Computed values

amorphous Se50Ge36Si14 was studied in r2SCAN with HSE06's shift (remark: a learned potential made the glass), where its n(1550 nm) equals 3.103.